r2SCAN+rVV10 gives BiCa₂Ba₂SbS(112) (space group #107) (top layer a half layer of S, then Sb, from the bulk band edges) a surface EA of 3.35 eV.
r2SCAN+rVV10 with HSE06 band edges gives the Cs vacancy (V(Cs)) in CdCsAsSe₃ (space group #14) (remark: further charges may be stable) a luminescence band width at room temperature for capture of an electron by the defect with charge 0 of 0.33 eV.
r2SCAN predicts that NdAsO4 (space group I41/a) (at 300 K) has a Λ_median of heat-carrying phonons of 41 nm, a κ-weighted median phonon speed of 3.1 km s⁻¹ and a median phonon lifetime (heat-carrying modes) of 11 ps.
r2SCAN gives intermetallic BaRh₂Zn (space group #59) a Ba 5d contribution to N(EF) in states per eV per Ba atom of 0.17, a Rh 4d contribution to N(EF) in states per eV per Rh atom of 1.36 and a Zn 3d contribution to N(EF) in states per eV per Zn atom of 0.019.
r2SCAN+rVV10 gives SnHgAg₂Te₂S₂ (space group #5) an average phonon frequency of 127 cm^-1, a Debye temperature from the mean phonon frequency of 243 K, a largest phonon DOS gap of 56 cm^-1, an energy of zero-point lattice vibrations of 23.6 meV atom⁻¹ and a specific isochoric heat capacity cv at T = 298 K of 0.223 J/(g K).
r2SCAN gives La₂ScAgO (lanthanum scandium silver oxide) (space group #123) a size of the Sc NMR quadrupolar coupling CQ of 52.1 MHz, a highest Sc NQR frequency of 11.2 MHz, an electric field gradient Vzz at Ag of 6.42 ×10²¹ V/m², a quadrupole asymmetry parameter for silver of 0.00, an electric field gradient Vzz at O of -2.57 ×10²¹ V/m² and a quadrupole asymmetry parameter for oxygen of 0.00.
SCAN gives a neutral H interstitial (Hᵢ) in Al₃P₂As (space group #156) (24-atom supercell, referenced to the pure elements) (remark: doubtful: it includes the strain energy of another functional's geometry) a defect formation enthalpy ΔHf of 2.19 eV.
r2SCAN+rVV10 gives melt-quenched amorphous Si-O-N (N/(N+O) = 0.78) (remark: a learned potential made the glass; this method failed its lab check; its conductivities tend to be low) an Allen–Feldman thermal conductivity κAF at room temperature of 1.33 W/m·K and a 300 K thermal diffusivity of 0.666 mm²/s.
PET-OMat-S (machine-learned potential) predicts that Y₂Rh₃Si (yttrium rhodium silicide) (space group #166) has a cell volume per atom of 17.5 Å3/atom.
r2SCAN gives intermetallic Sr₂Cu₅Ga₄ (space group #69) a n(Cu 3d) per atom summed over filled states of 9.7, a barycentre of the filled part of the Cu 3d band referenced to the Fermi energy of -3.30 eV, a n(Ga 4s) per atom summed over filled states of 1.4, a barycentre of the filled part of the Ga 4s band referenced to the Fermi energy of -6.48 eV, a n(Ga 4p) per atom summed over filled states of 2.7 and a barycentre of the filled part of the Ga 4p band referenced to the Fermi energy of -2.80 eV.
r2SCAN gives intermetallic VW₄Cr (space group #123) a ratio of absorption cross-section to particle volume for a small sphere suspended in water at wavelengths of 400 to 700 nm of 10 μm²/μm³ and a ratio of absorption cross-section to particle volume for a small sphere suspended in water at wavelengths of 700 to 1350 nm of 4.0 μm²/μm³.
r2SCAN+rVV10 predicts that 3R-MoSeS (space group #160) (absolute temperature 600 K) has an upper cut-off frequency enclosing 50% of the integrated spectral thermal conductivity κ(ω) of 84 cm^-1 and an upper cut-off frequency enclosing 90% of the integrated spectral thermal conductivity κ(ω) of 145 cm^-1.
r2SCAN+U predicts that Ca2NiPtO6 (space group C2/m) has an elastic stiffness constant C55 of 55.8 GPa, an elastic stiffness constant C66 of 20.5 GPa, an elastic stiffness constant C15 of -12.9 GPa and an elastic stiffness constant C35 of -19.4 GPa.
r2SCAN gives intermetallic HfTa₃Fe₈ (space group #160) a total magnetic moment per atom of 1.32 μ_B/atom.
r2SCAN gives tetragonal double perovskite TaHoBa₂O₆ an ω_max of 822 cm^-1, an average phonon frequency of 277 cm^-1, a Debye temperature from the mean phonon frequency of 531 K, a largest phonon DOS gap of 98 cm^-1, an energy of zero-point lattice vibrations of 51.4 meV atom⁻¹ and a specific isochoric heat capacity cv at T = 298 K of 0.290 J/(g K).
MVS gives Sc3WHf3N8 (space group R-3m) a mean density of states in a window of roughly ±0.4 eV centred on EF of 0.276 states/eV per atom.